Simulation summary

With r2SCAN+rVV10, we obtain for CsAgAu2Te2 [Cccm, no. 66] a net magnetic moment of 0.00 μB per formula unit. Calculations on CoV2Si2 [P4/mbm, no. 127] with PBEsol+SOC (remark: another spin order may be lower) yield a magnetic moment per formula unit of 1.20 μB. With DFT-r2SCAN, we obtain for LiCa2PdH6 [Fm-3m, no. 225] a total magnetic moment per formula unit of 0.00 μB. Calculations on Sr2FeO2Cl2 [I4/mmm] with r2SCAN+rVV10 (remark: another spin order may be lower) yield a net moment of 3.73 μB/formula unit. Calculations on K2Pb2O3 [I2_13, no. 199] with DFT-r2SCAN yield a magnetic moment of 0.00 μB/formula unit. With r2SCAN+U, we obtain for CsCoFeO4 [P222_1, no. 17] a total spin moment of 0.00 μB per formula unit. Calculations on Cu2Au2TiO4 [P-1, no. 2] with r2SCAN+U (remark: the magnetic order is undecided) yield a total spin moment of 0.39 μB/formula unit. Calculations on Pr2Lu4O9 [Cm, no. 8] with DFT-PBEsol (remark: 4f moments left out) yield a net moment of 0.00 μB/formula unit. Calculations on CsPbO(CO3) [P1, no. 1] with DFT-r2SCAN yield a magnetic moment of 0.00 μB per formula unit. With DFT-PBEsol, we obtain for FePt6In [P4/mmm, no. 123] (remark: other calculations of this phase find no net moment) a net moment of 4.59 μB per formula unit. With DFT-r2SCAN, we obtain for KNaLa2V2O8 [P4mm, no. 99] a total spin moment of 0.00 μB per formula unit. Calculations on NiHf2Te2 [P6_3/mmc, no. 194] with r2SCAN+rVV10 yield a total spin moment of 0.78 μB per formula unit. With OFR2, we obtain for FeCo2Si [P4/mmm, no. 123] a magnetic moment of 5.37 μB/formula unit. With r2SCAN+rVV10, we obtain for KTcF6 [R-3, no. 148] (remark: the magnetic order is undecided) a total spin moment per formula unit of 2.0 μB. Calculations on PtCrO4 [I4_1md, no. 109] with DFT-r2SCAN yield a net moment of 2.00 μB per formula unit. Calculations on Cr3SnS8 [R-3m, no. 166] with DFT-r2SCAN (remark: the magnetic order is undecided) yield a magnetic moment of 6.27 μB per formula unit. Calculations on LaPdH4 [P-6, no. 174] with r2SCAN+rVV10 yield a net magnetic moment per formula unit of 0.00 μB. With DFT-r2SCAN, we obtain for MnFe2Ir5 [Pbam, no. 55] a net magnetic moment of 0.00 μB per formula unit. Calculations on CaNiIn2O5 [Pnma, no. 62] with r2SCAN+U yield a net moment of 0.00 μB/formula unit. With r2SCAN+rVV10, we obtain for V2OH2F2 [C2/c] (remark: another spin order may be lower) a net magnetic moment of 4.00 μB/formula unit. With DFT-r2SCAN, we obtain for InGeSi [I41md] a magnetic moment of 0.00 μB per formula unit. With DFT-r2SCAN, we obtain for Ca4Rh3Cu3Ga2 [R-3m, no. 166] a total spin moment per formula unit of 0.00 μB. Calculations on YbCr2Al20 [Fd-3m, no. 227] with DFT-r2SCAN yield a magnetic moment of 3.29 μB/formula unit. With DFT-r2SCAN, we obtain for Na2Sc3Te6 [C2/m, no. 12] a net magnetic moment of 0.00 μB per formula unit.